Compound & Symmetry & System & Functional & Remark & Result \\
\hline
β-Si$_3$N$_4$ & - & diffusion of N-site As via N vacancies, q = +1 & HSE06 & - & E$_m$ along [0 0 1] 4.99 eV; energy of the highest saddle point for an impurity jump 4.08 eV \\
ZnTe & F-43m & N migration by the interstitial mechanism, zinc-blende, charge -1 & HSE06 & The final single points moved r2SCAN's barrier by +0.13 eV, so it depends on the k-points, or on which electronic state a run finds & 3D migration barrier 0.92 eV \\
Y2O3 & - & Mg migration by the vacancy mechanism, bixbyite, on Y's site, paired with a vacancy of Y, charge -4 & HSE06 & The guest and the vacancy have formal charges of one sign, so they may repel, and be kept together only by the definition; this method missed its lab check & 3D migration barrier 2.42 eV \\
CdTe & - & interstitial Pt diffusion, q = 0 & r²SCAN & - & 3D migration barrier 0.51 eV \\